formula & space group & system & method & E$_f$ [eV per atom] & measured \\
\hline
KCoIO$_6$ & C222$_1$, #20 & - & r2SCAN+U & -0.9 & - \\
HfZrGe & I4/mmm & - & DFT (r2SCAN) & -0.7 & - \\
TaMoCN & P3m1, #156 & - & DFT (PBEsol) & -0.5 & - \\
LaCo$_3$Cu$_2$As$_3$ & Cmcm, #63 & spin-restricted & DFT (r2SCAN) & -0.4 & - \\
GdRh$_6$SnB$_2$ & P4/mmm, #123 & - & DFT (r2SCAN) & -0.6 & - \\
PbHgF$_4$ & R$\bar{3}$m, #166 & - & DFT (r2SCAN) & -2.1 & - \\
TaO$_2$F & Cc, #9 & - & r2SCAN+rVV10 & -3.3 & - \\
Zr$_5$Pb$_3$P & P6$_3$/mcm, #193 & - & DFT (r2SCAN) & -0.7 & - \\
Pa$_3$NiAs$_6$ & P4/nmm, #129 & - & DFT (r2SCAN) & -1.0 & - \\
Li$_2$WS$_4$ & I$\bar{4}$, #82 & - & DFT (r2SCAN) & -1.0 & - \\
NdPt & Cmcm & - & DFT (PBE) & -1.1 & NdPt (phase not stated): formation enthalpy = -208.8 kJ/mol, or -1.082 eV/atom (298 K, high temperature calorimetry) \\
PI3 & R-3 & - & r2SCAN+rVV10 & -0.1 & PI3 (P63): formation enthalpy = -10.9 kcal/mol (298 K, relative to white phosphorus) \\
Y$_2$SnSbTe$_2$ & P$\bar{4}$m2, #115 & - & r2SCAN+rVV10 & -1.2 & - \\
Li$_4$Tl$_2$BeCl$_{12}$ & P1, #1 & - & r2SCAN+rVV10 & -1.5 & - \\
Ba$_2$YAsO$_6$ & Fm$\bar{3}$m, #225 & - & DFT (r2SCAN) & -2.8 & - \\
NaPb$_2$Br$_5$ & C2/c, #15 & - & r2SCAN+rVV10 & -1.2 & - \\
Li2CrO2F & P-3m1 & - & r2SCAN+U & -2.7 & - \\
shandite Ni$_3$Sn$_2$S$_2$ & - & - & DFT (PBE) & -0.4 & - \\
takedaite (Ca$_3$(BO$_3$)$_2$) & - & - & r2SCAN+rVV10 & -3.2 & formation enthalpy = -3421.3 kJ/mol (298 K) \\
TaNiSi & F-43m & - & DFT (PBEsol) & -0.4 & - \\
GdAl$_3$ & R$\bar{3}$m, #166 & - & DFT (r2SCAN) & -0.4 & - \\
MnCrO4 & Imma & - & r2SCAN+U & -1.8 & - \\
Ca$_2$HgSi & Fm$\bar{3}$m, #225 & - & DFT (r2SCAN) & -0.5 & - \\
CaZnAl$_3$ & I4mm, #107 & - & DFT (r2SCAN) & -0.3 & - \\